Calculated properties

With DFT-PBE, we obtain for InNbO4 (space group I-4m2) a volume of the unit cell (12 atoms) of 174.5 Å³.

With DFT-PBEsol, we obtain for LiNbO3-type ZnGeO3 (space group R3c) a conventional cell volume (hexagonal axes) of 287.4 Å³ and a number of formula units Z of 6.